Formula & Symmetry & Method & Result \\
\hline
RbNaV2O6 & C2/c & r²SCAN & mean Bader atomic volume of rubidium 24.4 Å³; mean Bader atomic volume of sodium 8.6 Å³; mean Bader atomic volume of vanadium 7.7 Å³; mean Bader atomic volume of oxygen 17.9 Å³ \\
K3Pr2PmO6 & C2/m & r²SCAN & mean Bader atomic volume of potassium 19.6 Å³; mean Bader atomic volume of praseodymium 18.0 Å³; mean Bader atomic volume of promethium 16.7 Å³; mean Bader atomic volume of oxygen 17.2 Å³ \\
RhPt4Cu3 & I4/mmm & r²SCAN & mean Bader atomic volume of rhodium 13.7 Å³; mean Bader atomic volume of platinum 16.5 Å³; mean Bader atomic volume of copper 10.1 Å³ \\
MnCuZn2 & P4/mmm & r²SCAN & mean Bader atomic volume of manganese 13.2 Å³; mean Bader atomic volume of copper 12.8 Å³; mean Bader atomic volume of zinc 13.8 Å³ \\
Rb2NiP2 & Cmcm & r²SCAN+rVV10 & mean Bader atomic volume of rubidium 27.9 Å³; mean Bader atomic volume of nickel 15.0 Å³; mean Bader atomic volume of phosphorus 30.1 Å³ \\
Y3AgAu2Zn2In & Amm2 & r²SCAN & mean Bader atomic volume of yttrium 15.8 Å³; mean Bader atomic volume of silver 23.1 Å³; mean Bader atomic volume of gold 29.4 Å³; mean Bader atomic volume of zinc 19.1 Å³; mean Bader atomic volume of indium 24.7 Å³ \\
La3Ru2Pd & P4/mmm & r²SCAN & mean Bader atomic volume of lanthanum 21.0 Å³; mean Bader atomic volume of ruthenium 24.8 Å³; mean Bader atomic volume of palladium 25.6 Å³ \\
ordered NiGa0.75Al0.25 & P4/mmm & r²SCAN & mean Bader atomic volume of nickel 13.4 Å³; mean Bader atomic volume of gallium 11.9 Å³; mean Bader atomic volume of aluminum 5.7 Å³ \\
CaPb2TeO6 & P21/c & r²SCAN & mean Bader atomic volume of calcium 11.3 Å³; mean Bader atomic volume of lead 21.4 Å³; mean Bader atomic volume of tellurium 8.3 Å³; mean Bader atomic volume of oxygen 13.8 Å³ \\
Zn3Ga2Al3 & Cmcm & r²SCAN & mean Bader atomic volume of zinc 17.8 Å³; mean Bader atomic volume of gallium 19.6 Å³; mean Bader atomic volume of aluminum 13.8 Å³ \\
Pd3Sb2Se2 & C2/m & r²SCAN & mean Bader atomic volume of palladium 17.7 Å³; mean Bader atomic volume of antimony 23.6 Å³; mean Bader atomic volume of selenium 24.2 Å³ \\
Hg4MnTe5 & I-4 & r²SCAN+rVV10 & mean Bader atomic volume of mercury 29.7 Å³; mean Bader atomic volume of manganese 17.5 Å³; mean Bader atomic volume of tellurium 40.5 Å³ \\
RaBi6O4(PO4)4 & P-1 & r²SCAN & mean Bader atomic volume of radium 25.1 Å³; mean Bader atomic volume of bismuth 18.4 Å³; mean Bader atomic volume of phosphorus 2.8 Å³; mean Bader atomic volume of oxygen 14.7 Å³ \\
Zr4VFe5 & P4/mmm & r²SCAN & mean Bader atomic volume of zirconium 14.5 Å³; mean Bader atomic volume of vanadium 12.2 Å³; mean Bader atomic volume of iron 17.6 Å³ \\
La5Ir2Ge5 & C2/m & r²SCAN & mean Bader atomic volume of lanthanum 23.0 Å³; mean Bader atomic volume of iridium 25.4 Å³; mean Bader atomic volume of germanium 27.0 Å³ \\
MnCuZn4 & P4/mmm & r²SCAN & mean Bader atomic volume of manganese 13.1 Å³; mean Bader atomic volume of copper 12.7 Å³; mean Bader atomic volume of zinc 13.9 Å³ \\
RbAg7Br12 & Im-3 & r²SCAN+rVV10 & mean Bader atomic volume of rubidium 27.7 Å³; mean Bader atomic volume of silver 19.4 Å³; mean Bader atomic volume of bromine 31.0 Å³ \\
SrNiPdBi2 & P21/m & r²SCAN & mean Bader atomic volume of strontium 19.9 Å³; mean Bader atomic volume of nickel 17.5 Å³; mean Bader atomic volume of palladium 22.8 Å³; mean Bader atomic volume of bismuth 29.6 Å³ \\
Rb3Lu(BO3)2 & P-3m1 & r²SCAN & mean Bader atomic volume of rubidium 24.8 Å³; mean Bader atomic volume of lutetium 12.0 Å³; mean Bader atomic volume of boron 1.7 Å³; mean Bader atomic volume of oxygen 16.3 Å³ \\
V11CrB8 & P2/m & r²SCAN & mean Bader atomic volume of vanadium 9.3 Å³; mean Bader atomic volume of chromium 10.8 Å³; mean Bader atomic volume of boron 10.0 Å³ \\
CdIn2SnBr6 & P4mm & r²SCAN+rVV10 & mean Bader atomic volume of cadmium 17.6 Å³; mean Bader atomic volume of indium 38.7 Å³; mean Bader atomic volume of tin 22.3 Å³; mean Bader atomic volume of bromine 39.1 Å³ \\
ZrPt5Au2 & Fmmm & r²SCAN & mean Bader atomic volume of zirconium 11.6 Å³; mean Bader atomic volume of platinum 17.2 Å³; mean Bader atomic volume of gold 16.6 Å³ \\
NaMg2IO6 & Pnnm & r²SCAN & mean Bader atomic volume of sodium 8.3 Å³; mean Bader atomic volume of magnesium 4.9 Å³; mean Bader atomic volume of iodine 8.2 Å³; mean Bader atomic volume of oxygen 14.7 Å³ \\
YTaRu2 & Fm-3m & r²SCAN & mean Bader atomic volume of yttrium 12.5 Å³; mean Bader atomic volume of tantalum 15.5 Å³; mean Bader atomic volume of ruthenium 20.5 Å³ \\